Simulation summary

Within r2SCAN, Pu2H4Se (R-3m) is found to have an absolute value of the spin moment μ_S at the Pu site (SOC included) of 4.06 μ_B.
antiperovskite Mg3NSb was studied in PBEsol, where its minimum optical phonon frequency ω_min at the Γ point (imaginary modes negative) equals 152.5 cm^-1, its average κ_L at 300 K equals 8.285 W/mK and its directionally averaged lattice thermal conductivity at 300 K without isotope scattering equals 8.500 W/mK.
Co on Mg's site in K2Mg2AsP (P4mm) was studied in r²SCAN+rVV10 with HSE06 band edges, where its (0/+) defect level above the top of the valence band equals 0.31 eV, its (0/+) defect level below the bottom of the conduction band equals 1.96 eV, its (-/0) defect level above the top of the valence band equals 1.71 eV and its (-/0) defect level below the bottom of the conduction band equals 0.56 eV.
InCuPdZr (F-43m, no. 216) was studied in r2SCAN, where its compression modulus equals 141 GPa.
Within HSE06+D3(BJ), P substituting for Se (next to 1 Hf and 2 Ta) in TiHf2TaSe8 (C2/m) (1 in 24) (remark: doubtful: it includes the strain energy of another functional's geometry) is found to have an energy of substitution of 1.03 eV.
Within r2SCAN, the (102) surface of Ba4Zr3O10 (I4/mmm) (ending in ZrO2 over BaO, BaO, ZrO2 and BaO, from the bulk band edges) is found to have a valence band maximum below the vacuum level of 4.68 eV.
Cu3Mo2O9 (P-1) was studied in r2SCAN, where its electron density-of-states effective mass equals 12 m_0, its conduction band effective density of states N_c at 300 K equals 1.1e+21 cm⁻³, its spacing of the two lowest conduction bands in the spin channel of the CBM equals 0.00 eV, its effective hole mass equals 15 m_0, its hole DOS effective mass equals 11 m_0 and its effective density of states in the valence band at 300 K equals 9.2e+20 cm⁻³.
Within r²SCAN+rVV10 with HSE06 band edges, MgSe(100) (Fm-3m) grown on Th3P4(100) (I-43d) is found to have a VBO (MgSe relative to Th3P4) of -1.29 eV and a CBO (MgSe relative to Th3P4) of 0.70 eV.
Within HSE06, Co2Tl2KF7 (C2, no. 5) is found to have a computed energy band gap of 4.24 eV.
FeIBr5 (C2/c, no. 15) was studied in r²SCAN+U+rVV10, where its N_3d(E_F) of Fe in states/(eV·Fe atom) equals 0.42, its N_5p(E_F) of I in states/(eV·I atom) equals 0.59 and its N_4p(E_F) of Br in states/(eV·Br atom) equals 0.11.
La4Se3OAt4 (Cm) was studied in HSE06+D3(BJ), where its formation energy per atom equals -2.17 eV atom⁻¹.
Within HSE06 + spin-orbit coupling, electron transport in Ga2CuAsS2 (I-4m2, no. 119) is found to have a (S²σ/τ)_max at T = 900 K subject to abs(S) ≥ 100 μV/K of 8.6 ×10¹⁰ W/(m K² s).